Calculated properties

formula	space group	theory	remark	Pugh's ratio B/G	speed of longitudinal sound waves [km s⁻¹]	transverse sound velocity [km s⁻¹]	average sound velocity [km s⁻¹]	Debye temperature [K]	minimum lattice contribution to the thermal conductivity [W/m-K]
Sc2Zr3Ru2	C2/m, No. 12	DFT-r2SCAN	metallic, and in good metals electrons carry most of the heat	2.98	4.75	2.29	2.57	278	0.69
BiGa2AlSe6	C2/c	r²SCAN+rVV10	-	2.42	2.44	1.26	1.41	137	0.30
MnIn2SnO6	R3, No. 146	r²SCAN+U	-	2.59	6.16	3.11	3.49	448	1.3
Sc2Pd6B	R-3m	DFT-r2SCAN	metallic, and in good metals electrons carry most of the heat	4.42	4.87	2.03	2.30	278	0.82
Pt2RhSb	P4/mmm, No. 123	DFT-r2SCAN	metallic, and in good metals electrons carry most of the heat	3.94	4.26	1.85	2.09	247	0.70
FeAlTiO5	Cmc21, No. 36	r²SCAN+U	-	2.30	8.85	4.64	5.19	699	2.1
La4GeSb2Te	P2/m	r²SCAN+rVV10	metallic, and in good metals electrons carry most of the heat	1.76	4.06	2.31	2.56	237	0.46
Ca2Mn3CuGe4	P-4m2	DFT-r2SCAN	metallic, and in good metals electrons carry most of the heat	1.50	5.04	3.00	3.32	373	0.88
Dy3FeGaSe7	P63, No. 173	DFT-r2SCAN	-	2.03	3.69	2.01	2.25	234	0.53
Hf3V8Mo	P3m1, No. 156	DFT-r2SCAN	metallic, and in good metals electrons carry most of the heat	18.6	4.44	0.99	1.14	136	0.57
TaNb2Pd	Cmmm	DFT-r2SCAN	metallic, and in good metals electrons carry most of the heat	3.07	4.92	2.34	2.63	304	0.80
Ca4PdPt2Ag	R-3m, No. 166	DFT-r2SCAN	metallic, and in good metals electrons carry most of the heat	2.30	3.76	1.97	2.20	235	0.55
Li4Sr3Sb4	Immm, No. 71	r²SCAN+rVV10	metallic, and in good metals electrons carry most of the heat	1.26	4.12	2.56	2.82	284	0.59
Al2BiAs	I-42d	r²SCAN+rVV10	-	1.76	4.50	2.56	2.85	283	0.60
BaZn2(PO4)2	P21/c, No. 14	DFT-r2SCAN	-	2.65	4.85	2.43	2.73	331	0.90
Sr3Ga2TaO9	P-3m1, No. 164	DFT-r2SCAN	metallic, and in good metals electrons carry most of the heat	1.91	6.66	3.70	4.12	533	1.5
RuRhPt2	P4mm, No. 99	DFT-r2SCAN	metallic, and in good metals electrons carry most of the heat	2.14	5.24	2.81	3.14	384	1.0
AgP3Se6	C2, No. 5	r²SCAN+rVV10	-	2.15	2.93	1.57	1.75	181	0.41
Ti2Nb4C3S3	C2/c, No. 15	DFT-r2SCAN	metallic, and in good metals electrons carry most of the heat	1.58	7.60	4.45	4.93	619	1.6
Mg5Ni4Cu	P4/mmm, No. 123	DFT-r2SCAN	metallic, and in good metals electrons carry most of the heat	2.01	5.53	3.03	3.37	417	1.1
Ti5NbRu4	P4/mmm, No. 123	DFT-r2SCAN	metallic, and in good metals electrons carry most of the heat	2.07	6.39	3.47	3.87	467	1.2
Y2Pd5Au	I4/mmm	DFT-r2SCAN	metallic, and in good metals electrons carry most of the heat	2.16	4.55	2.43	2.72	312	0.78
TaAs2	C2/m	DFT-r2SCAN	-	1.36	5.30	3.23	3.57	405	0.95
Y3Ga	Immm, No. 71	DFT-r2SCAN	metallic, and in good metals electrons carry most of the heat	1.37	4.49	2.73	3.01	296	0.60